Computed values

Q: What does HSE06 + SOC give for electrons in SbPO4 [P21/m]?
A: The maximum S²σ/τ at 300 K is 15 ×10¹⁰ W/(m K² s), the maximum S²σ/τ at 600 K is 35 ×10¹⁰ W/(m K² s) and the maximum S²σ/τ at 900 K is 47 ×10¹⁰ W/(m K² s).

Q: What does r2SCAN with HSE06's shift give for a-Sn0.77Ga0.12In0.11O1.885 (remark: a learned potential made the glass)?
A: The computed Tauc band gap is 2.232 eV and the refractive index at 633 nm is 2.070.

Q: What does DFT (r2SCAN) give for the (10-1) surface of NbO2 [P21/c] (ending in O over O and Nb, from the bulk band edges)?
A: The surface ionisation energy is 5.1 eV.

Q: What does DFT (r2SCAN) give for La3MgP2N6 [P-3m1]?
A: The color coordinate L* is 54, the CIELAB a* is -2, the colour coordinate b* is -3 and the colour coordinate C* (CIELAB) is 4.

Q: What does G0W0 from PBEsol give for Hf2GaSb3 [P-4m2] (start: PBEsol)?
A: The excited-electron lifetime at 2 eV from one-shot GW on top of PBEsol is 13.0 fs, the electron inelastic mean free path at 2 eV (G0W0 on top of PBEsol) is 5.2 nm, the PBEsol+G0W0 quasiparticle lifetime of holes 2 eV below the Fermi level is 5.8 fs, the PBEsol+G₀W₀ inelastic mean free path (IMFP) of 2 eV holes is 2.8 nm and the electron inelastic mean free path at 5 eV (G0W0 on top of PBEsol) is 0.8 nm.

Q: What does DFT (r2SCAN) give for the yttrium–tantalum complex (Y_{Hf}–Ta_{Hf}) in polar orthorhombic hafnia [Pca21] (remark: some electrons of Ta_Hf–Y_Hf(-3) may be the host's own; some electrons of Ta_Hf–Y_Hf(-4) may be the host's own)?
A: The (4−/3−) defect level above the top of the valence band is 4.69 eV.

Q: What does r2SCAN+rVV10 give for In2SrBa2Sb4 [C2/m]?
A: The absorption cross section per unit volume of a small sphere in water from 400 to 700 nm is 8.8 μm²/μm³ and the absorption cross section per unit volume of a small sphere in water from 700 to 1350 nm is 2.7 μm²/μm³.

Task: estimate the DFT (r2SCAN) result for Zn3CuTi12 [P4/mmm].
Answer: d ln μ/d ln V of the magnetic moment μ 4.47 and incompressibility K 109 GPa

Task: estimate the DFT (r2SCAN) result for PdK2CsF6 [P21/c].
Answer: energy above the hull (EAH) 50 meV atom⁻¹, cohesive energy per atom 3.61 eV per atom and theoretical density 3.75 g/cm3

Task: estimate the DFT (r2SCAN) result for CaHfWO6 [P-31c].
Answer: average self-force constant of Ca 98 N/m, average self-force constant of Hf 381 N/m, average self-force constant of W 623 N/m and average self-force constant of O 231 N/m

Task: estimate the DFT (r2SCAN) result for Al6Y5La [Immm].
Answer: Y–Al nearest-neighbor distance 3.06 Å and La–Al nearest-neighbor distance 3.24 Å

Task: estimate the HSE06 + SOC result for holes in AgBi2RhO6 [R3].
Answer: S at carrier concentration 1e+18 cm⁻³ and T = 900 K -153 μV/K, S at carrier concentration 1e+19 cm⁻³ and T = 900 K 380 μV/K, S at carrier concentration 1e+20 cm⁻³ and T = 900 K 398 μV/K and S at carrier concentration 1e+21 cm⁻³ and T = 900 K 203 μV/K

Task: estimate the DFT (r2SCAN) result for Zr3Rh2Au [P4/mmm].
Answer: interband imaginary permittivity ε″ at 3 eV 8.9 and interband imaginary permittivity ε″ at 5 eV 11

Task: estimate the DFT (r2SCAN) result for TcMgC2 [P63/mmc].
Answer: E_form 0.3 eV per atom

Task: estimate the DFT (r2SCAN) result for the neutral gallium vacancy in GaCaN [P4/nmm] (gallium-rich environment).
Answer: E_form 2.7 eV

Q: What does r2SCAN+U give for V2O3(OH) [Pm]?
A: The asymptotic Curie temperature is 109 K.

Q: What does r2SCAN + SOC give for electrons in Sr2GaSbO6 [Fm-3m]?
A: The S at carrier concentration 1e+18 cm⁻³ and T = 300 K is -306 μV/K, the S at carrier concentration 1e+19 cm⁻³ and T = 300 K is -130 μV/K and the S at carrier concentration 1e+20 cm⁻³ and T = 300 K is -34 μV/K.

Q: What does r2SCAN and r2SCAN+rVV10 give for ZnSr2AsP [Cmc21]?
A: The highest infrared-active longitudinal optical mode frequency is 295 cm^-1.

Task: estimate the DFT (r2SCAN) result for Ni5V [Cmmm].
Answer: C44 139 GPa, C55 149 GPa and C66 142 GPa

Task: estimate the DFT (r2SCAN) result for SrCa4O5 [C2/m] (-1.6% biaxial strain in the (001) plane).
Answer: lowest optical-branch frequency at the BZ center (negative for an imaginary mode) 135.7 cm^-1, average high-frequency dielectric constant 3.540 and orientationally averaged refractive index in the long-wavelength limit 1.882

Task: estimate the r2SCAN with HSE06 band edges result for a ScZn/InP(100) Schottky junction (remark: this method failed its lab check).
Answer: electron injection barrier 0.16 eV and hole injection barrier 1.17 eV

Task: estimate the r2SCAN + SOC result for Ge4SeS3 [Pm] (remark: The undoped crystal's own electrons and holes change the coefficient by 10 μV/K or more up to 10¹⁹ per cm³ at 900 K, and the second set's often at heavier doping and lower temperature too. Those values hang on the gap, and on giving electrons and holes the same relaxation time. r2SCAN usually makes a gap too narrow. HSE06 gives these bands a gap of 1.05 eV).
Answer: intrinsic carrier density at 600 K 3.3e+16 cm⁻³ and intrinsic carrier density at 900 K 9.1e+17 cm⁻³

Experimentally, Mg2Ge (Fm-3m) has a refractive index of 3.9 (at 550 nm, approximate value).
Task: estimate the hybrid DFT (HSE06) result for antifluorite Mg2Ge [Fm-3m].
Answer: threshold energy for strong absorption (10 per micrometer) 2.309 eV, optical reflectance for 589 nm light 41.80 %, refractive index at 589 nm 4.654, Im(ñ) at 589 nm 0.138, refractive index at 193 nm 0.679 and Im(ñ) at 193 nm 2.347

Q: What does DFT (r2SCAN) give for In2Au3Sb2 [C2/m]?
A: The maximum ρλ over the transport axes is 19.8 ×10⁻¹⁶ Ω m².

Q: What does r2SCAN and r2SCAN+rVV10 give for LaKGeS4 [P21]?
A: The largest linear electro-optic coefficient is 2.08 pm/V, the (n³r)_max is 21.9 pm/V and the largest n³r divided by the dielectric constant along the field is 1.65 pm/V.

Q: What does HSE06+D3 give for Cu2OsTi8Te [P-1]?
A: The theoretical density is 7.58 g/cm3.

Task: estimate the DFT (r2SCAN) result for a C49-TiSi2/Si(100) Schottky junction, with B segregated at the interface.
Answer: specific interface energy γi 1.47 J m-2

Q: What does r2SCAN+U give for SnMn2MgO6 [R3] (temperature: 300 K)?
A: The cubic anharmonic force as a percentage of the harmonic force at classical thermal displacements is 15, the 4ph percentage of the scattering rate of heat-carrying modes is 4 and the percentage contribution of tunneling to thermal conductivity is 3.

Task: estimate the B3LYP result for shandite Sn2Co3S2.
Answer: E_form -0.2 eV per atom

Q: What does hybrid DFT (HSE06) give for substitutional molybdenum on the niobium site in Nb9O25P [I-4] (8g site at (0.11, 0.22, -0.01)) (remark: further charges may be stable; By its imaginary polar vibration the perfect crystal would distort at 0 K, and these numbers are for the undistorted form)?
A: The (0/+) defect level above the top of the valence band is 2.92 eV and the donor ionization energy (0/+) is 0.76 eV.

Q: What does r2SCAN+rVV10 give for a CsCl-type HoMg(110)/B3 AlSb(110) junction (remark: this method failed a lab check: work of separation)?
A: The W_sep is 1.72 J m-2.

Task: estimate the HSE06+BSE result for C4H10 [P21/c] (-1.2% biaxial strain in the (001) plane).
Answer: exciton binding energy (lowest direct state) 1.890 eV, EX (lowest bright state) 7.259 eV and 589 nm refractive index with excitonic contributions included 1.644